Q: What does r2SCAN give for HfMnCo2 (Fm-3m)?
A: The relative change in magnetic moment per unit volumetric strain, (dM/M)/(dV/V) is 0.73 and the bulk modulus B is 166 GPa.

Task: estimate the r2SCAN result for ZrTaV2Ge2 (P4mm).
Answer: relative change in magnetic moment per unit volumetric strain, (dM/M)/(dV/V) 9.13 and bulk modulus B 164 GPa